Al9Pd2La3 [Imm2, no. 44]
functional: DFT (r2SCAN)
conventional cell volume: 578.8 Å³
number of atoms in the cell: 28

V2As [Pmmn, no. 59]
functional: DFT (r2SCAN)
conventional cell volume: 86.70 Å³
number of formula units Z: 2
volume per atom: 14.45 Å³

MoWO6 [Pm, no. 6]
functional: rev-vdW-DF2
conventional cell volume (8 atoms): 101.8 Å³

In3NiCo2 [P-3m1, no. 164]
functional: DFT (PBE)
conventional cell volume: 93.23 Å³
number of atoms in the cell: 6
volume per atom: 15.54 Å³